Calculated properties

When amorphous GeO2 is calculated with r²SCAN+rVV10 (remark: a learned potential made the glass), the Cahill-Pohl minimum thermal conductivity at 300 K is 0.69 W/(m K), the Cahill-Pohl minimum thermal conductivity at high temperature is 0.73 W/(m K), the longitudinal speed of sound is 3.73 km/s and the transverse speed of sound is 2.23 km/s. We ran r²SCAN+rVV10 on SnO2-In2O3 glass (25.8 mol% In2O3, balance SnO2) (remark: a learned potential made the glass) and found that its Cahill-Pohl minimum thermal conductivity at 300 K is 0.93 W/(m K), its Cahill-Pohl minimum thermal conductivity at high temperature is 1.0 W/(m K), its longitudinal speed of sound is 5.10 km/s and its transverse speed of sound is 2.61 km/s. We ran r²SCAN+rVV10 on amorphous Ga50Sn23Zn18Zr9 oxide (remark: a learned potential made the glass) and found that its Cahill-Pohl minimum thermal conductivity at 300 K is 1.0 W/(m K), its Cahill-Pohl minimum thermal conductivity at high temperature is 1.1 W/(m K), its longitudinal speed of sound is 5.30 km/s and its transverse speed of sound is 2.76 km/s. We ran r²SCAN+rVV10 on SnO2-GeO2-Ga2O3 glass (molar ratio 76.3:16.1:7.5) (remark: a learned potential made the glass) and found that its Cahill-Pohl minimum thermal conductivity at 300 K is 0.95 W/(m K), its Cahill-Pohl minimum thermal conductivity at high temperature is 1.1 W/(m K), its longitudinal speed of sound is 5.09 km/s and its transverse speed of sound is 2.71 km/s. When In0.9Zn0.1O1.45 glass is calculated with r²SCAN+rVV10 (remark: a learned potential made the glass), the Cahill-Pohl minimum thermal conductivity at 300 K is 0.82 W/(m K), the Cahill-Pohl minimum thermal conductivity at high temperature is 0.90 W/(m K), the longitudinal speed of sound is 4.58 km/s and the transverse speed of sound is 2.29 km/s. We ran r²SCAN+rVV10 on Ta2O5-Ga2O3-TiO2-Nb2O5 glass (molar ratio 50:16.4:27.6:6) (remark: a learned potential made the glass) and found that its Cahill-Pohl minimum thermal conductivity at 300 K is 0.84 W/(m K), its Cahill-Pohl minimum thermal conductivity at high temperature is 0.92 W/(m K), its longitudinal speed of sound is 4.41 km/s and its transverse speed of sound is 2.42 km/s. We ran r²SCAN+rVV10 on GeO2-doped HfO2 glass (7 mol% GeO2) (remark: a learned potential made the glass) and found that its Cahill-Pohl minimum thermal conductivity at 300 K is 0.87 W/(m K), its Cahill-Pohl minimum thermal conductivity at high temperature is 0.96 W/(m K), its longitudinal speed of sound is 4.53 km/s and its transverse speed of sound is 2.38 km/s. When amorphous Ge36In5Se59 is calculated with r²SCAN+rVV10 (remark: a learned potential made the glass; its conductivities tend to be high), the Cahill-Pohl minimum thermal conductivity at 300 K is 0.32 W/(m K), the Cahill-Pohl minimum thermal conductivity at high temperature is 0.33 W/(m K), the longitudinal speed of sound is 2.58 km/s and the transverse speed of sound is 1.42 km/s. We ran r²SCAN+rVV10 on Si0.58Al0.42O1.35N0.3 glass (remark: a learned potential made the glass) and found that its Cahill-Pohl minimum thermal conductivity at 300 K is 1.3 W/(m K), its Cahill-Pohl minimum thermal conductivity at high temperature is 1.7 W/(m K), its longitudinal speed of sound is 7.40 km/s and its transverse speed of sound is 4.35 km/s. When SiO2-ZrO2-La2O3 glass (molar ratio 43.7:41.4:14.9) is calculated with r²SCAN+rVV10 (remark: a learned potential made the glass), the Cahill-Pohl minimum thermal conductivity at 300 K is 0.94 W/(m K), the Cahill-Pohl minimum thermal conductivity at high temperature is 1.1 W/(m K), the longitudinal speed of sound is 5.31 km/s and the transverse speed of sound is 2.78 km/s. We ran r²SCAN+rVV10 on amorphous Zn46Mg28Hf21In5 oxide (remark: a learned potential made the glass) and found that its Cahill-Pohl minimum thermal conductivity at 300 K is 0.95 W/(m K), its Cahill-Pohl minimum thermal conductivity at high temperature is 1.1 W/(m K), its longitudinal speed of sound is 5.00 km/s and its transverse speed of sound is 2.58 km/s. When Se58Ge31Ga11 glass is calculated with r²SCAN+rVV10 (remark: a learned potential made the glass; its conductivities tend to be high), the Cahill-Pohl minimum thermal conductivity at 300 K is 0.35 W/(m K), the Cahill-Pohl minimum thermal conductivity at high temperature is 0.35 W/(m K), the longitudinal speed of sound is 2.73 km/s and the transverse speed of sound is 1.52 km/s. We ran r²SCAN+rVV10 on amorphous Si61Al15Mg13Zr11 oxynitride with 45% N (remark: a learned potential made the glass) and found that its Cahill-Pohl minimum thermal conductivity at 300 K is 1.3 W/(m K), its Cahill-Pohl minimum thermal conductivity at high temperature is 1.7 W/(m K), its longitudinal speed of sound is 7.57 km/s and its transverse speed of sound is 4.26 km/s. When Te75Ge17Sb8 glass is calculated with r²SCAN+rVV10 (remark: a learned potential made the glass; its conductivities tend to be high), the Cahill-Pohl minimum thermal conductivity at 300 K is 0.24 W/(m K), the Cahill-Pohl minimum thermal conductivity at high temperature is 0.24 W/(m K), the longitudinal speed of sound is 2.22 km/s and the transverse speed of sound is 1.19 km/s. We ran r²SCAN+rVV10 on amorphous Al60Si40 oxynitride with 8% N (remark: a learned potential made the glass) and found that its Cahill-Pohl minimum thermal conductivity at 300 K is 1.3 W/(m K), its Cahill-Pohl minimum thermal conductivity at high temperature is 1.7 W/(m K), its longitudinal speed of sound is 7.24 km/s and its transverse speed of sound is 4.13 km/s. When HfO2-Al2O3-TiO2 glass (molar ratio 75.8:9.9:14.3) is calculated with r²SCAN+rVV10 (remark: a learned potential made the glass), the Cahill-Pohl minimum thermal conductivity at 300 K is 0.99 W/(m K), the Cahill-Pohl minimum thermal conductivity at high temperature is 1.1 W/(m K), the longitudinal speed of sound is 5.10 km/s and the transverse speed of sound is 2.68 km/s. When Si42Ge27Se26Te5 glass is calculated with r²SCAN+rVV10 (remark: a learned potential made the glass; its conductivities tend to be high), the Cahill-Pohl minimum thermal conductivity at 300 K is 0.57 W/(m K), the Cahill-Pohl minimum thermal conductivity at high temperature is 0.60 W/(m K), the longitudinal speed of sound is 4.20 km/s and the transverse speed of sound is 2.43 km/s.